Calculated properties

According to DFT (r2SCAN), Y2AuGa3 [Cm] has an elastic constant C44 of 61.3 GPa, an elastic constant C55 of 40.3 GPa, an elastic constant C66 of 63.2 GPa, an elastic constant C15 of 9.0 GPa, an elastic constant C25 of 13.4 GPa and an elastic constant C35 of 11.9 GPa.
According to DFT (r2SCAN), ZnRuZrSc [F-43m, no. 216] has an unscreened intraband plasma energy of 4.04 eV, a lowest volume plasmon energy Ep of 14.14 eV, a solar absorptance αs (opaque) of 46 %, a daylight transmittance of a 10 nm film of 24 % and an average interband contribution to Im(ε) in the 800–2500 nm range of 31.